HSE06 gives orthorhombic RaZnOS (space group Cmcm) a formation energy of -1.8 eV per atom. PBEsol gives ZrRu2Ge2 (space group I4/mmm) a formation energy of -0.5 eV per atom.